intermetallic MnRh$_3$Zn$_3$ (space group R-3m) / r2SCAN / field gradient Vzz (Zn) 7.75 ×10²¹ V/m² / field gradient's asymmetry (Zn) 0.07 / quadrupole coupling size (Zn) 22.9 MHz / highest NQR line (Zn) 6.85 MHz
intermetallic MoNi$_2$Pt$_2$ (space group C2/m) / r2SCAN / field gradient Vzz (Mo) 4.79 ×10²¹ V/m² / field gradient's asymmetry (Mo) 0.37 / quadrupole coupling size (Mo) 2.55 MHz / highest NQR line (Mo) 0.746 MHz / field gradient Vzz (Ni) -2.39 ×10²¹ V/m² / field gradient's asymmetry (Ni) 0.59
Ge$_2$O$_7$SrTi (space group C2) / r2SCAN / field gradient Vzz (Sr) -11.3 ×10²¹ V/m² / field gradient's asymmetry (Sr) 0.92 / quadrupole coupling size (Sr) 83.5 MHz / highest NQR line (Sr) 12.9 MHz / field gradient Vzz (Ti) -5.54 ×10²¹ V/m² / field gradient's asymmetry (Ti) 0.15
intermetallic Sc$_4$CuZn (space group P4/mmm) / r2SCAN / field gradient Vzz (Cu) -0.57 ×10²¹ V/m² / field gradient's asymmetry (Cu) 0.00 / quadrupole coupling size (Cu) 3.04 MHz / highest NQR line (Cu) 1.52 MHz / field gradient Vzz (Zn) -1.40 ×10²¹ V/m² / field gradient's asymmetry (Zn) 0.00